compound; symmetry; method; result
pyrochlore Ce2Hf2O7; -; r2SCAN+U; "sizes of spin moments (with spin-orbit coupling, Ce) 0.92 μB; net spin moment (with spin-orbit coupling) 1.98 μB per formula unit"
LiTl2GdCl6; P-1; r2SCAN+rVV10; "sizes of spin moments (with spin-orbit coupling, Gd) 6.91 μB; net spin moment (with spin-orbit coupling) 6.97 μB per formula unit"
CrUS4; P2/m; r2SCAN+rVV10; "sizes of spin moments (with spin-orbit coupling, Cr) 2.71 μB; sizes of spin moments (with spin-orbit coupling, U) 1.19 μB; net spin moment (with spin-orbit coupling) 3.93 μB per formula unit"
Ni4Rh7Ir; P-1; r2SCAN; "sizes of spin moments (with spin-orbit coupling, Ni) 0.87 μB; sizes of spin moments (with spin-orbit coupling, Ir) 0.24 μB; net spin moment (with spin-orbit coupling) 6.63 μB per formula unit"
RbSrPuBr6; P-31c; r2SCAN+rVV10; "sizes of spin moments (with spin-orbit coupling, Pu) 4.64 μB; net spin moment (with spin-orbit coupling) 4.86 μB per formula unit"
Ce3PuO8; Cmmm; r2SCAN; "sizes of spin moments (with spin-orbit coupling, Pu) 3.42 μB; net spin moment (with spin-orbit coupling) 3.84 μB per formula unit"
TaVMoO6; P-31c; r2SCAN+U; "sizes of spin moments (with spin-orbit coupling, V) 1.49 μB; sizes of spin moments (with spin-orbit coupling, Mo) 1.28 μB; net spin moment (with spin-orbit coupling) 4.00 μB per formula unit"
Pb2UF8; I4/mmm; r2SCAN+U; "sizes of spin moments (with spin-orbit coupling, U) 1.63 μB; net spin moment (with spin-orbit coupling) 1.91 μB per formula unit"